Y10Ga3Bi3 (space group P-62m, no. 189); r2SCAN meta-GGA; electrons per atom (filled shells, Y 4d) 2.0; band centre from the Fermi level (filled shells, Y 4d) -1.64 eV; electrons per atom (filled shells, Ga 4s) 1.2; band centre from the Fermi level (filled shells, Ga 4s) -6.00 eV; electrons per atom (filled shells, Ga 4p) 2.6; band centre from the Fermi level (filled shells, Ga 4p) -1.36 eV
Ag2Au5Zn4 (space group P-1, no. 2); r2SCAN meta-GGA; electrons per atom (filled shells, Ag 4d) 9.9; band centre from the Fermi level (filled shells, Ag 4d) -5.05 eV; electrons per atom (filled shells, Au 5d) 9.8; band centre from the Fermi level (filled shells, Au 5d) -4.63 eV; electrons per atom (filled shells, Zn 3d) 10; band centre from the Fermi level (filled shells, Zn 3d) -7.71 eV
ordered Mg1.5Zn3.5Cu (space group R-3m, no. 166); r2SCAN meta-GGA; electrons per atom (filled shells, Cu 3d) 9.8; band centre from the Fermi level (filled shells, Cu 3d) -3.39 eV; electrons per atom (filled shells, Zn 3d) 10; band centre from the Fermi level (filled shells, Zn 3d) -7.93 eV
LiAcUO5 (space group C2/c, no. 15); r2SCAN meta-GGA; electrons per atom (filled shells, Ac 6d) 1.0; band centre from the valence band top (filled shells, Ac 6d) -2.48 eV; electrons per atom (filled shells, Ac 5f) 0.4; band centre from the valence band top (filled shells, Ac 5f) -1.86 eV; electrons per atom (filled shells, U 6d) 1.7; band centre from the valence band top (filled shells, U 6d) -3.27 eV